At the DFT-LDA level, the potassium rhodium selenide KRhSe$_{2}$ (space group R$\bar{3}$m) shows a conventional cell volume (hexagonal axes) of 260.6 Å³ and a number of formula units Z of 3.